[GGA-PBEsol] LaGa3Al4O12 (#8): static permittivity = 14